At the r2SCAN+rVV10 level, melt-quenched amorphous Si0.7B0.13C0.17 (ρ = 2.531 g/cm³) (remark: a learned potential made the glass) shows a phonon entropy at 300 K of 1.94 k_B per atom and a vibrational zero-point energy of 78.0 meV per atom.